crystal; symmetry; theory; calculated direct band gap with SOC [eV]
hexagonal SnAgY₃S₇; P6₃, hexagonal; r2SCAN; 1.94